{"compound": "Cu2MgSiTe4", "space_group": "I-4", "method": "DFT-r2SCAN", "unit cell volume [Å³]": 444.7, "number of formula units Z": 2, "volume per atom [Å³]": 27.79}
{"compound": "PbSnSSe", "space_group": "P4/mmm", "method": "DFT-PBE", "unit cell volume [Å³]": 109.8, "number of atoms in the cell": 4, "volume per atom [Å³]": 27.45}